Calculated properties

[PBEsol] AuGaNCl (R3m): unit-cell volume (hexagonal axes) = 179.3 Å³, number of atoms in the cell = 12
[LDA] ordered Sr0.5Ca0.5TiN2 (P4mm): unit-cell volume (8 atoms) = 106.9 Å³, volume per atom = 13.37 Å³